Calculated properties

## BaSrCu3CmO7 [Pmm2, orthorhombic]
DFT (r2SCAN) results
cohesive energy: 5.01 eV per atom
electronic DOS g(E_F): 0.28 per eV per atom
band value of the electronic specific heat coefficient: 0.81 ×10⁻⁴ k_B/K per atom
volumetric mass density: 7.54 g/cc
total magnetization: 0.00 μB per formula unit
energy of formation including the spin-orbit interaction: -1.998 eV per atom

## CaMgIn [P4/nmm]
DFT (r2SCAN) results
cohesive energy: 2.48 eV per atom
electronic DOS g(E_F): 0.51 per eV per atom
band value of the electronic specific heat coefficient: 3.63 mJ/(mol K²)
volumetric mass density: 3.55 g/cc

## Pd2Am [Fd-3m, cubic]
DFT (r2SCAN) results
cohesive energy: 4.21 eV per atom
electronic DOS g(E_F): 0.72 per eV per atom
band value of the electronic specific heat coefficient: 5.10 mJ/(mol K²)
volumetric mass density: 13.09 g/cc
energy of formation including the spin-orbit interaction: -0.723 eV per atom

## FeMn3Ti2 [R-3m, rhombohedral]
DFT (r2SCAN) results
cohesive energy: 4.06 eV per atom
electronic DOS g(E_F): 0.46 per eV per atom
band value of the electronic specific heat coefficient: 6.54 mJ/(mol K²)
volumetric mass density: 6.61 g/cc

## Ag4Ce3Ge4 [Immm, orthorhombic]
DFT (r2SCAN) results
cohesive energy: 4.10 eV per atom
electronic DOS g(E_F): 0.44 per eV per atom
band value of the electronic specific heat coefficient: 11.3 mJ/(mol K²)
volumetric mass density: 7.98 g/cc

## YLa3 [P-6m2, hexagonal]
DFT (r2SCAN) results
cohesive energy: 3.98 eV per atom
electronic DOS g(E_F): 1.26 per eV per atom
band value of the electronic specific heat coefficient: 11.84 mJ/(mol K²)
volumetric mass density: 5.71 g/cc

## AuCa2Sr [Pnma, orthorhombic]
DFT (r2SCAN) results
cohesive energy: 2.82 eV per atom
electronic DOS g(E_F): 0.77 per eV per atom
band value of the electronic specific heat coefficient: 7.28 mJ/(mol K²)
volumetric mass density: 4.30 g/cc
energy of formation including the spin-orbit interaction: -0.478 eV per atom

## NpPo [R-3m, rhombohedral]
r2SCAN+rVV10 results
cohesive energy: 4.53 eV per atom
electronic DOS g(E_F): 0.92 per eV per atom
band value of the electronic specific heat coefficient: 4.34 mJ/(mol K²)
volumetric mass density: 11.07 g/cc
energy of formation including the spin-orbit interaction: -0.636 eV per atom

## ordered In3.5Ga1.5Sn [P2/m, monoclinic]
DFT (r2SCAN) results
cohesive energy: 2.57 eV per atom
electronic DOS g(E_F): 0.42 per eV per atom
band value of the electronic specific heat coefficient: 6.00 mJ/(mol K²)
volumetric mass density: 6.47 g/cc
energy of formation including the spin-orbit interaction: 0.080 eV per atom

## V2CrLi3Se6 [C2/m, monoclinic]
DFT (r2SCAN) results
cohesive energy: 3.86 eV per atom
electronic DOS g(E_F): 0.26 per eV per atom
band value of the electronic specific heat coefficient: 7.3 mJ/(mol K²)
volumetric mass density: 4.83 g/cc

## GaIn5Zn [C2/c, monoclinic]
DFT (r2SCAN) results
cohesive energy: 2.26 eV per atom
electronic DOS g(E_F): 0.40 per eV per atom
band value of the electronic specific heat coefficient: 6.58 mJ/(mol K²)
volumetric mass density: 7.01 g/cc

## Y3Pd7Ge4 [C2/m]
DFT (r2SCAN) results
cohesive energy: 4.92 eV per atom
electronic DOS g(E_F): 0.49 per eV per atom
band value of the electronic specific heat coefficient: 16.2 mJ/(mol K²)
volumetric mass density: 8.71 g/cc